Calculated properties

In<sub>3</sub>BiSr<sub>2</sub>O<sub>8</sub> (R3m, No. 160) was studied in DFT (r2SCAN), where its energy above the convex hull equals 97 meV/atom, its cohesive energy E<sub>c</sub> equals 4.60 eV per atom, its calculated density equals 6.35 g/cm³ and its formation energy with SOC equals -2.019 eV per atom.
Within DFT (r2SCAN), MgCu<sub>3</sub>O<sub>4</sub> (Pmm2, No. 25) is found to have an energy above the convex hull of 56 meV/atom, a cohesive energy E<sub>c</sub> of 4.36 eV per atom and a calculated density of 5.80 g/cm³.